{"formula": "HfIn(100) surface", "sg": "#123", "case": "terminated by In over Hf", "xc": "r²SCAN", "WF [eV]": 4.15}